Simulation summary

1. Ag3BaZn [P63/mmc, no. 194]: r2SCAN meta-GGA energy above the convex hull 102 meV atom⁻¹, cohesion energy 2.55 eV/atom, DOS at E_F 0.40 per eV per atom, Sommerfeld constant without mass enhancement 4.75 mJ/(mol K²), volumetric mass density 7.39 g cm⁻³
2. LaPtSc [P4/nmm, no. 129]: r2SCAN meta-GGA energy above the convex hull 0.0 meV atom⁻¹, cohesion energy 5.53 eV/atom, DOS at E_F 1.07 per eV per atom, Sommerfeld constant without mass enhancement 7.59 mJ/(mol K²), volumetric mass density 8.42 g cm⁻³, ΔE_f with SOC -0.989 eV/atom
3. Au2CdCe [Fm-3m, no. 225]: r2SCAN meta-GGA energy above the convex hull 7 meV atom⁻¹, cohesion energy 3.63 eV/atom, DOS at E_F 0.86 per eV per atom, Sommerfeld constant without mass enhancement 8.08 mJ/(mol K²), volumetric mass density 11.93 g cm⁻³, ΔE_f with SOC -0.656 eV/atom
4. N2Zr3 [R-3m, no. 166]: r2SCAN meta-GGA energy above the convex hull 14 meV atom⁻¹, cohesion energy 6.92 eV/atom, DOS at E_F 0.40 per eV per atom, Sommerfeld constant without mass enhancement 4.75 mJ/(mol K²), volumetric mass density 6.88 g cm⁻³
5. HfIr2LaNb [I-4m2, no. 119]: r2SCAN meta-GGA energy above the convex hull 17 meV atom⁻¹, cohesion energy 6.98 eV/atom, DOS at E_F 0.53 per eV per atom, Sommerfeld constant without mass enhancement 6.30 mJ/(mol K²), volumetric mass density 12.12 g cm⁻³, ΔE_f with SOC -0.787 eV/atom
6. Ca2K3O6Pd [C2/m, no. 12]: r2SCAN meta-GGA energy above the convex hull 50 meV atom⁻¹, cohesion energy 4.11 eV/atom, DOS at E_F 0.61 per eV per atom, Sommerfeld constant without mass enhancement 17.3 mJ/(mol K²), volumetric mass density 3.77 g cm⁻³
7. Co3Hf2Ru [R-3m, no. 166]: r2SCAN meta-GGA energy above the convex hull 123 meV atom⁻¹, cohesion energy 5.86 eV/atom, DOS at E_F 0.84 per eV per atom, Sommerfeld constant without mass enhancement 11.82 mJ/(mol K²), volumetric mass density 12.2 g cm⁻³, ΔE_f with SOC -0.330 eV/atom
8. Ba4Cu3Pt [Pmm2, no. 25]: r2SCAN meta-GGA energy above the convex hull 82 meV atom⁻¹, cohesion energy 3.41 eV/atom, DOS at E_F 0.74 per eV per atom, Sommerfeld constant without mass enhancement 14.00 mJ/(mol K²), volumetric mass density 6.07 g cm⁻³, ΔE_f with SOC -0.208 eV/atom
9. Mn11Pd21 [P4/mmm, no. 123]: r2SCAN meta-GGA energy above the convex hull 22 meV atom⁻¹, cohesion energy 4.24 eV/atom, DOS at E_F 0.45 per eV per atom, Sommerfeld constant without mass enhancement 33.9 mJ/(mol K²), volumetric mass density 9.92 g cm⁻³
10. thorium tetraboride (ThB4) [P4/mbm, no. 127]: r2SCAN meta-GGA energy above the convex hull 0.0 meV atom⁻¹, cohesion energy 6.79 eV/atom, DOS at E_F 0.21 per eV per atom, Sommerfeld constant without mass enhancement 2.45 mJ/(mol K²), volumetric mass density 8.42 g cm⁻³, ΔE_f with SOC -0.646 eV/atom [measured: cohesive energy = 6.38 eV per atom (tetragonal, atomization energy from thermochemical data at 298 K), density = 8.45 g/cm³ (ThB4 type, theoretical, from lattice), formation enthalpy = -217 kJ/mol, or -0.45 eV/atom (298 K)]
11. CrN4NaPu2 [Cmcm, no. 63]: r2SCAN meta-GGA energy above the convex hull 79 meV atom⁻¹, cohesion energy 4.81 eV/atom, DOS at E_F 0.39 per eV per atom, Sommerfeld constant without mass enhancement 7.28 mJ/(mol K²), volumetric mass density 8.38 g cm⁻³, ΔE_f with SOC -1.067 eV/atom
12. Ca2Ge4MnNi3 [P-4m2, no. 115]: r2SCAN meta-GGA energy above the convex hull 42 meV atom⁻¹, cohesion energy 4.19 eV/atom, DOS at E_F 0.48 per eV per atom, Sommerfeld constant without mass enhancement 11.3 mJ/(mol K²), volumetric mass density 6.00 g cm⁻³